DFT results

[r2SCAN+rVV10 with HSE06 band edges] ML ZrS2 supported on Ti2CCl2 (remark: this method failed a lab check: a barrier's change between two contacts, against spectra): φBn = 0.254 eV, φBp = 1.732 eV